Task: estimate the DFT-r2SCAN result for La2CuZnO6 (space group R-3).
Answer: Poisson's ratio (μ) 0.36, mass per unit volume 7.12 g/cm³ and B 165 GPa